r2SCAN run on SrRh3B2 (#191) finished: volume of the conventional unit cell = 80.82 Å³, number of atoms in the cell = 6
PET-OMAD-S+D3(BJ) (machine-learned potential) run on ZnSb2S (#160) finished: volume of the conventional unit cell (hexagonal axes) = 299.6 Å³, number of formula units Z = 3, volume per atom = 24.96 Å³